[r2SCAN+rVV10] Tl2Se3 (C2/c), (0 0 1) facet, Se termination above Se and Tl, from the bulk band edges: surface ionization potential (IP) = 5.04 eV
[r2SCAN+rVV10] CaZnSb2 (I4/mmm): unscreened plasma energy of the conduction electrons = 3.91 eV, smallest principal value of unscreened ħω_p = 0.86 eV, lowest volume plasmon energy Ep = 14.09 eV, αs (opaque sample) = 50 %, visible light transmission (VLT) through a 10 nm film = 41 %, hyperbolic bandwidth = 1.17 eV
[DFT-HSE06] 2H-WS2, Re_W center (remark: the donor level of Re_W is probably too deep; shallow levels aren't counted): upper limit of the stable charge-state range = 1 e, most negative stable charge state = -1 e
[r2SCAN+U] RbMoF6 (Immm): effective mass of electrons = 30.00 m_e
[DFT-r2SCAN] Na3PS4 (I-43m) (remark: signs depend on the cell's orientation): electronic EO coefficient r41^el = -2.59 pm/V
[DFT-r2SCAN] V5S8 (C2/m): volumetric mass density = 3.41 g/cc, ΔE vs. competing phases = 34 meV/atom, atomisation energy per atom = 4.78 eV/atom [observed: density = 3.9 g/cm³ (single crystal, F2/m setting, measured density)]
[r2SCAN+U] U2(C2O4)F6·2H2O (C2/c), at T = 300 K: median speed of heat-carrying phonons along the lowest-κ direction = 1.7 km/s, median lifetime of heat-carrying phonons along the direction of lowest thermal conductivity = 9.2 ps
[DFT-HSE06] B1 CaPo: calculated band gap Eg = 2.07 eV
[DFT-r2SCAN] Ba2AcIrO6 (C2/m): volume per atom = 16.4 A^3/atom
[the study of a defect (r2SCAN, against HSE06's band edges, with one trapped carrier's self-interaction removed)] BiAl(BO3)2 (R-3), Be_B center: formation energy of the defect with the Fermi level at mid-gap, under growth conditions that favour it = 0.20 eV
[DFT-r2SCAN] LaTa2Al4 (I4/mmm): calculated band gap Eg = 0.00 eV
[DFT-r2SCAN] Dy3PbC (Pm-3m): elastic tensor component C11 = 187 GPa, elastic tensor component C12 = 34.9 GPa, elastic tensor component C44 = 57.7 GPa
[DFT-r2SCAN] La2AlGe2 (C2/c): mean La Bader volume = 24.1 Å³, mean Al Bader volume = 18.4 Å³, mean Ge Bader volume = 28.1 Å³
[r2SCAN+rVV10] NpI3Br (Cmcm): volume per atom = 42.9 A^3/atom
[DFT-HSE06] Pb2SnS3 (Pmmn), +1% biaxial strain in the (001) plane, other dimensions held: mean nearest-neighbor separation = 2.700 Å, minimum first-shell distance around Pb = 2.764 Å, longest Pb bond length in the first coordination shell = 3.365 Å
[DFT-r2SCAN] MnCo (P-6m2): ΘD (elastic) = 612.7 K
[DFT-r2SCAN] Sc2Mg2Rh (I4/mmm): real relative permittivity (n² − k²) at 633 nm = -6.1, imaginary part of the dielectric function at 633 nm = 17
[r2SCAN+rVV10] BaCdSb2 (I4/mmm), (105) surface, ending in half a plane of Sb over Cd: direction-averaged surface stress (tensile positive) = 0.4 N/m
[DFT-r2SCAN] CaNi4Ge6 (I-42m): mean imaginary part of the interband dielectric function from 800 to 2500 nm = 37
[DFT-HSE06] ZrNi6Si4 (P-6m2): lowest q = 0 optical phonon frequency ν_opt (minus sign if imaginary) = 123.7 1/cm
[DFT-r2SCAN] BaB2Se6 (Cmce): me*[010] = 1.1 m_e, effective mass of electrons along the crystallographic c axis = 1.1 m_e, effective mass of electrons along the crystallographic a axis = 3.6 m_e
[DFT-HSE06] AgMg2AlSe4 (Pmn2_1): calculated band gap Eg = 3.05 eV
[MACE-MPA-0 (machine-learned potential)] Ta4NiAl (I422): bulk elastic modulus = 206 GPa
[DFT-r2SCAN] Ba2SmCu3O7 (Pmmm): mean Ba Bader volume = 21.9 Å³, mean Sm Bader volume = 14.3 Å³, mean Cu Bader volume = 10.5 Å³, mean O Bader volume = 12.2 Å³
[r2SCAN+rVV10] Ba2MnZrSe5 (Cmc2_1), at T = 600 K: median speed of heat-carrying phonons along the lowest-κ direction = 1.4 km/s, median lifetime of heat-carrying phonons along the direction of lowest thermal conductivity = 9.2 ps
[PET-OMat-S (machine-learned potential)] Ta4Mo (I4/m): elastic stiffness coefficient c44 = 47.64 GPa, isotropic Poisson ratio (VRH) = 0.377, speed of sound (longitudinal, polycrystalline) = 4.170 km/s, polycrystalline transverse sound velocity = 1.851 km/s, ΘD (elastic) = 238.5 K
[G0W0+BSE] LaNaSeSO8 (P3m1), at the lattice parameters of LaAgSeSO8 (remark: doubtful): lowest direct exciton binding energy = 2.109 eV, lowest dipole-allowed exciton energy = 6.293 eV, n(589 nm) with excitonic effects = 1.605
[r2SCAN+DMFT at 600 K with no U on the anions] Ni2ScSbO6 (R3), double counting: following, bands: r2scan, kelvin: 600: smaller of the magnetic-ion shares of the valence and conduction band edge states in DMFT, taken as 0 when no gap exists or a wide band sets it = 0.00 %
[r2SCAN+rVV10] PbTe (P63/mmc): elastic tensor component C11 = 56.2 GPa, elastic tensor component C12 = 34.0 GPa, elastic tensor component C13 = 28.6 GPa, elastic tensor component C33 = 96.0 GPa, elastic tensor component C44 = 25.1 GPa
[dielectric-dependent PBE0] film of Zr0.6Ba0.4O1.16N0.29 on GaN (remark: a learned potential made the glass): calculated insulator bandgap Eg = 4.226 eV
[r2SCAN with HSE06 band edges] Mg/AlGaAs2(110) (remark: this method failed a lab check: a barrier's change between two contacts on one III–V crystal; this method failed a lab check: a barrier's change between two nitrides or other such compounds on Si or Ge): electron barrier height = 0.752 eV, hole barrier height = 0.987 eV
[r2SCAN+rVV10] I4mm BaSrTi2O6(110) [perovskite (100)] on top of Fd-3m Si(100): ideal work of separation (W_sep) = 1.58 J m-2, shortest nearest-neighbour distance across the interface = 1.71 Å